First-principles data

formula  space group  method  unit cell volume (24 atoms) [Å³]  volume per atom [Å³]
InSbTe4  #36  r2SCAN+rVV10  879.1  36.63